Computed values

DFT-r2SCAN gives tetragonal Ni₁₅PtAl₄ (space group No. 123) a number of electrons in occupied 3d states per Ni atom of 8.8, a Ni 3d-band center vs. E_F (occupied states) of -2.11 eV, a number of electrons in occupied 5d states per Pt atom of 9.0, a Pt 5d-band center vs. E_F (occupied states) of -4.13 eV, a number of electrons in occupied 3p states per Al atom of 2.4 and an Al 3p-band center vs. E_F (occupied states) of -4.37 eV.